Simulation summary

| formula | symmetry | system | method | optical reflectivity at a wavelength of 589 nm [%] | index of refraction n for 589 nm light | optical extinction coefficient at a wavelength of 589 nm | index of refraction n for 193 nm light | optical extinction coefficient at a wavelength of 193 nm |
|---|---|---|---|---|---|---|---|---|
| W2MoS2Se2Te2 | P3m1 | (0001) biaxial strain, ε = +3% | LDA | 39.91 | 4.208 | 0.942 | 1.780 | 1.971 |